Calculations on Ra2Zn2Sb2O (P63/mmc) with r2SCAN+rVV10 yield a Sb quadrupolar coupling constant CQ (absolute value) of 272 MHz, a highest zero-field quadrupole resonance frequency of the Sb nuclei of 81.5 MHz, a Vzz at the O nucleus of 10.7 ×10²¹ V/m², an EFG asymmetry parameter η at the O site of 0.00, an O quadrupolar coupling constant CQ (absolute value) of 6.60 MHz and a highest zero-field quadrupole resonance frequency of the O nuclei of 1.98 MHz.

With r2SCAN, we obtain for HfZrCSb (P63mc) a Sb quadrupolar coupling constant CQ (absolute value) of 246 MHz and a highest zero-field quadrupole resonance frequency of the Sb nuclei of 73.7 MHz.

Calculations on 6H-perovskite Ba3LuRu2O9 with r2SCAN yield a Ru quadrupolar coupling constant CQ (absolute value) of 103 MHz and a highest zero-field quadrupole resonance frequency of the Ru nuclei of 31.0 MHz.

With r2SCAN, we obtain for LaPt2CuZn (I-4m2) a Cu quadrupolar coupling constant CQ (absolute value) of 1.79 MHz, a highest zero-field quadrupole resonance frequency of the Cu nuclei of 0.896 MHz, a Vzz at the Zn nucleus of 0.58 ×10²¹ V/m², an EFG asymmetry parameter η at the Zn site of 0.00, a Zn quadrupolar coupling constant CQ (absolute value) of 1.72 MHz and a highest zero-field quadrupole resonance frequency of the Zn nuclei of 0.517 MHz.

With r2SCAN, we obtain for intermetallic Sr3Mg2Zn (P4/mmm) a Zn quadrupolar coupling constant CQ (absolute value) of 0.205 MHz and a highest zero-field quadrupole resonance frequency of the Zn nuclei of 0.062 MHz.

Calculations on KB3N2H12 (Cmcm) with r2SCAN yield a N quadrupolar coupling constant CQ (absolute value) of 1.47 MHz and a highest zero-field quadrupole resonance frequency of the N nuclei of 1.38 MHz.

Calculations on intermetallic Ba3Mg4Au4 (I-43m) with r2SCAN yield a Mg quadrupolar coupling constant CQ (absolute value) of 3.40 MHz and a highest zero-field quadrupole resonance frequency of the Mg nuclei of 1.02 MHz.

With r2SCAN, we obtain for SrSbO2I (Cmcm) a Sb quadrupolar coupling constant CQ (absolute value) of 337 MHz, a highest zero-field quadrupole resonance frequency of the Sb nuclei of 99.8 MHz, a Vzz at the O nucleus of 6.10 ×10²¹ V/m², an EFG asymmetry parameter η at the O site of 0.74, an O quadrupolar coupling constant CQ (absolute value) of 3.78 MHz and a highest zero-field quadrupole resonance frequency of the O nuclei of 1.04 MHz.

With r2SCAN, we obtain for PdCu6Zn2 (Immm) a Zn quadrupolar coupling constant CQ (absolute value) of 3.21 MHz and a highest zero-field quadrupole resonance frequency of the Zn nuclei of 0.868 MHz.

With r2SCAN, we obtain for Ti6BAs2 (P-62m) an As quadrupolar coupling constant CQ (absolute value) of 5.74 MHz and a highest zero-field quadrupole resonance frequency of the As nuclei of 2.87 MHz.

Calculations on KNaSeO4 (I-4) with r2SCAN yield an O quadrupolar coupling constant CQ (absolute value) of 10.5 MHz and a highest zero-field quadrupole resonance frequency of the O nuclei of 3.14 MHz.

Calculations on potassium thallium bismuth iodide (KTl2BiI6) (R3) with r2SCAN+rVV10 yield a Bi quadrupolar coupling constant CQ (absolute value) of 6.92 MHz and a highest zero-field quadrupole resonance frequency of the Bi nuclei of 1.15 MHz.

Calculations on intermetallic MgPdPtAu (Pmmm) with r2SCAN yield a Pd quadrupolar coupling constant CQ (absolute value) of 61.4 MHz and a highest zero-field quadrupole resonance frequency of the Pd nuclei of 17.9 MHz.

Calculations on intermetallic LaSc2Co (P4/mmm) with r2SCAN yield a Sc quadrupolar coupling constant CQ (absolute value) of 1.89 MHz, a highest zero-field quadrupole resonance frequency of the Sc nuclei of 0.404 MHz, a Vzz at the Co nucleus of 0.55 ×10²¹ V/m², an EFG asymmetry parameter η at the Co site of 0.00, a Co quadrupolar coupling constant CQ (absolute value) of 5.56 MHz and a highest zero-field quadrupole resonance frequency of the Co nuclei of 1.19 MHz.

Calculations on Hf4CoPt (I422) with r2SCAN yield a Co quadrupolar coupling constant CQ (absolute value) of 33.1 MHz and a highest zero-field quadrupole resonance frequency of the Co nuclei of 7.08 MHz.

Calculations on CrMoO4F (P4/nmm) with r2SCAN+U yield a Mo quadrupolar coupling constant CQ (absolute value) of 4.82 MHz, a highest zero-field quadrupole resonance frequency of the Mo nuclei of 1.45 MHz, a Vzz at the O nucleus of 4.77 ×10²¹ V/m², an EFG asymmetry parameter η at the O site of 0.25, an O quadrupolar coupling constant CQ (absolute value) of 2.95 MHz and a highest zero-field quadrupole resonance frequency of the O nuclei of 0.875 MHz.

With r2SCAN+rVV10, we obtain for CsNaSn2Br6 (R3) a Na quadrupolar coupling constant CQ (absolute value) of 0.227 MHz and a highest zero-field quadrupole resonance frequency of the Na nuclei of 0.113 MHz.

Calculations on CaZnOSe (P63mc) with r2SCAN yield a Zn quadrupolar coupling constant CQ (absolute value) of 18.9 MHz, a highest zero-field quadrupole resonance frequency of the Zn nuclei of 5.68 MHz, a Vzz at the O nucleus of 4.81 ×10²¹ V/m², an EFG asymmetry parameter η at the O site of 0.00, an O quadrupolar coupling constant CQ (absolute value) of 2.98 MHz and a highest zero-field quadrupole resonance frequency of the O nuclei of 0.893 MHz.

Calculations on intermetallic TiPd3Zn2 (P4/mmm) with r2SCAN yield a Zn quadrupolar coupling constant CQ (absolute value) of 2.72 MHz and a highest zero-field quadrupole resonance frequency of the Zn nuclei of 0.815 MHz.

With r2SCAN, we obtain for CaTi2O2(PO4)2 (Fdd2) a Ti quadrupolar coupling constant CQ (absolute value) of 84.6 MHz, a highest zero-field quadrupole resonance frequency of the Ti nuclei of 18.0 MHz, a Vzz at the P nucleus of 1.20 ×10²¹ V/m² and an EFG asymmetry parameter η at the P site of 0.20.

With r2SCAN+rVV10, we obtain for Y8CuAs3Te4 (R-3m) an As quadrupolar coupling constant CQ (absolute value) of 4.24 MHz and a highest zero-field quadrupole resonance frequency of the As nuclei of 2.45 MHz.

With r2SCAN, we obtain for scandium nickel arsenide (Sc2NiAs) (Amm2) an As quadrupolar coupling constant CQ (absolute value) of 32.8 MHz and a highest zero-field quadrupole resonance frequency of the As nuclei of 16.5 MHz.

Calculations on SrCa2Pt9 (R-3m) with r2SCAN yield a Ca quadrupolar coupling constant CQ (absolute value) of 0.341 MHz and a highest zero-field quadrupole resonance frequency of the Ca nuclei of 0.073 MHz.

With r2SCAN, we obtain for magnesium gold germanide (MgAu6Ge) (I4/mmm) a Ge quadrupolar coupling constant CQ (absolute value) of 15.5 MHz and a highest zero-field quadrupole resonance frequency of the Ge nuclei of 2.58 MHz.